r²SCAN+U predicts that Rb4K2Fe2O5 (C2/m, #12) has a unit cell volume (Z = 2) of 557.2 Å³.

PBE+D3(BJ) gives 2H-SnS2 a unit cell volume of 67.36 Å³, a number of formula units Z of 1 and a volume per atom of 22.45 Å³.